First-principles data

Calculations on Sn3Pt2RuLa3 (space group P-62m, #189) with r2SCAN meta-GGA yield an EFG tensor eigenvalue V_zz for Sn of -15.7 ×10²¹ V/m² and an asymmetry parameter of the electric field gradient at Sn of 0.23. With r2SCAN+rVV10, we obtain for Nb5Te4(110) [I4/m]/Ti2O(01-11) [P-3m1] an ideal work of separation of 1.68 J/m², a shortest interfacial contact distance of 2.44 Å and a Φ(film) − Φ(substrate) of 0.308 eV. Calculations on Cs3W2NCl10 (space group I4/mmm) with r2SCAN+U+rVV10 yield a formation energy relative to the convex hull of 52 meV per atom and a crystallographic density D_x of 3.92 g/cm^3. Calculations on Y2LaAs3 (space group Immm, #71) with r2SCAN+rVV10 yield an ε″ (interband, 0.5 eV) of 1.5, an ε″ (interband, 0.75 eV) of 6.4, an ε″ (interband, 1 eV) of 8.9, an ε″ (interband, 1.25 eV) of 9.6, an ε″ (interband, 1.5 eV) of 11 and an ε″ (interband, 2 eV) of 9.4. With r2SCAN meta-GGA, we obtain for GaMgBa (space group P-62m, #189) a ΔH_f of -0.30 eV per atom. With r2SCAN+U, we obtain for Fe2Ca3Si3O12 garnet a Ca root mean square displacement (1D RMSD) at 0 K of 0.045 Å, a Fe root mean square displacement (1D RMSD) at 0 K of 0.038 Å, a Si root mean square displacement (1D RMSD) at 0 K of 0.039 Å and an O root mean square displacement (1D RMSD) at 0 K of 0.052 Å. With r2SCAN+rVV10, we obtain for LaKSiSe4 (space group P2_1, #4) a La quadrupolar coupling constant C_Q (absolute value) of 34.6 MHz, a highest nuclear quadrupole resonance frequency of lanthanum of 7.10 MHz, an EFG tensor eigenvalue V_zz for Si of -0.91 ×10²¹ V/m² and an asymmetry parameter of the electric field gradient at Si of 0.55. With r2SCAN with HSE06 band edges, we obtain for an In-on-vanadium antisite in indium vanadate (space group Cmcm, #63) an unpaired electron number in the q = +3 state of 1, an unpaired electron number in the q = +2 state of 2, an unpaired electron number in the q = +1 state of 1, an unpaired electron number in the q = 0 state of 0.00 and an unpaired electron number in the q = -2 state of 0.00. With HSE06 hybrid DFT, we obtain for Al3Ru4Nb (space group P4/mmm, #123) a calculated E_g of 0.00 eV. Calculations on ordered In0.8Al0.2N (space group P3m1, #156) with r2SCAN meta-GGA yield a ΔH_f of -0.33 eV per atom. With r2SCAN meta-GGA, we obtain for Al4PtRhY2 (space group Amm2, #38) an intensity reflection coefficient at 450 nm of 48 %, an intensity reflection coefficient at 550 nm of 54 %, an intensity reflection coefficient at 633 nm of 57 % and an intensity reflection coefficient at 650 nm of 58 %. Calculations on Hf4In5Al (space group P4/m) with r2SCAN meta-GGA yield an average partial charge on hafnium by Bader partitioning of 0.87 e, an average partial charge on indium by Bader partitioning of -0.66 e and an average partial charge on aluminum by Bader partitioning of -0.15 e. Calculations on AuCuK2Br6 (space group I4/mmm, #139) with r2SCAN+rVV10 shifted to the HSE06 gap yield a long-wavelength index of refraction of 3.67, a high-frequency dielectric constant of 13.4, a long-wavelength birefringence of 2.058, a birefringence value (Δn) at λ = 589 nm of 1.845 and a photon energy at which the direct absorption coefficient reaches 1 μm⁻¹ of 0.69 eV. With r2SCAN meta-GGA, we obtain for AlRu5Sc4 (space group P4/mmm, #123) an average interband ε₂ between 800 and 2500 nm of 19. Calculations on dinitrogen tetroxide (space group P2_1/c, #14) with r2SCAN+rVV10 yield a B_0 of 13 GPa. Experimentally, N2O4 (ionic nitrosonium nitrate, orthorhombic, Pna21) has a bulk modulus of 42.3 GPa (298 K, Vinet fit, extrapolated to zero pressure, X-ray diffraction compression). With r2SCAN meta-GGA, we obtain for Rb2HPO3 (space group Pnma, #62) an electron effective mass m* of 1.60 m0. Calculations on AlSO5H (space group C2/c, #15) with r2SCAN meta-GGA yield a static k value of 6.7. With r2SCAN+U, we obtain for Ge2V2O7 (space group C2/c) a single-crystal elastic constant C46 of 11.6 GPa. With r2SCAN+rVV10, we obtain for Ca2LaRu (space group Cmcm) a La quadrupolar coupling constant C_Q (absolute value) of 58.7 MHz, a highest nuclear quadrupole resonance frequency of lanthanum of 12.5 MHz, an EFG tensor eigenvalue V_zz for Ru of -8.87 ×10²¹ V/m², an asymmetry parameter of the electric field gradient at Ru of 0.73, a Ru quadrupolar coupling constant C_Q (absolute value) of 98.6 MHz and a highest nuclear quadrupole resonance frequency of ruthenium of 27.3 MHz. Calculations on In2IrRhMg4 (space group P-6m2, #187) with r2SCAN meta-GGA yield a number of electrons in occupied 4d states per Rh atom of 8.8, an occupied Rh 4d band centre relative to E_F of -2.21 eV, a number of electrons in occupied 5d states per Ir atom of 8.5, an occupied Ir 5d band centre relative to E_F of -2.38 eV, a number of electrons in occupied 5s states per In atom of 1.4 and an occupied In 5s band centre relative to E_F of -5.98 eV. With DFT-LDA, we obtain for ordered Ge1.5Si1.5N4 (space group R3, #146) (under uniaxial strain of -1.5% in the [0001] direction) an electron effective mass m* of 0.55 m0. With r2SCAN + spin-orbit coupling, we obtain for conduction electrons in Ba2OTe (space group P4/nmm, #129) a largest ratio of power factor to scattering time at 300 K of 3.1 ×10¹⁰ W/(m K² s), a largest ratio of power factor to scattering time at 600 K of 8.4 ×10¹⁰ W/(m K² s) and a largest ratio of power factor to scattering time at 900 K of 14 ×10¹⁰ W/(m K² s). Calculations on Cu5O2(AsO4)2 (space group P-1) with r2SCAN meta-GGA yield a Cu root mean square displacement (1D RMSD) at 0 K of 0.045 Å, an As root mean square displacement (1D RMSD) at 0 K of 0.036 Å and an O root mean square displacement (1D RMSD) at 0 K of 0.059 Å. With DFT (PBEsol), we obtain for Sc5Sb4Se (space group I4/m, #87) (in the unit cell of Sc5As4Se) a DOS within ~0.2 eV of E_F of 0.257 states/eV per atom. Calculations on Cu2Tl2SiTe4 (space group Ibam, #72) with r2SCAN meta-GGA yield an atomic volume of 28.7 Å^3/atom. Calculations on AuCu9Pt2 (space group P4/mmm, #123) with r2SCAN meta-GGA yield an ε″ (interband, 3 eV) of 9.4 and an ε″ (interband, 5 eV) of 4.9. Calculations on AuIrZr2 (space group P4/mmm, #123) with r2SCAN meta-GGA yield a μ_0M_s of 0.071 T and a degree of spin polarisation at the Fermi energy of 4 %. With r2SCAN+rVV10 shifted to the HSE06 gap, we obtain for TlPH2Se2 (space group C2/m) a b-axis refractive index at 589 nm of 2.56, a refractive index at 589 nm in a direction 50° from the a axis of 2.67 and a principal index of refraction at λ = 589 nm with vibration direction 14° from c of 2.90. With optB86b-vdW, we obtain for Al2In3P2Sb3 (space group R3m, #160) a calculated E_g of 0.00 eV. With HSE06 + spin-orbit coupling, we obtain for AlGa2Sb3 (space group I-4m2, #119) a carrier concentration n = p in the undoped material at 600 K of 1.7e+15 cm^-3 and a carrier concentration n = p in the undoped material at 900 K of 9.7e+16 cm^-3. With r2SCAN meta-GGA, we obtain for the neutral W vacancy in WLu2O6 (space group P2/c, #13) (W-rich) an unrelaxed defect formation energy of 18.83 eV and a change in total magnetic moment of 0.0 μ_B. Calculations on FeNi3 (space group P4/mmm) with r2SCAN meta-GGA yield a d ln M/d ln V of 0.79 and a K of 202 GPa.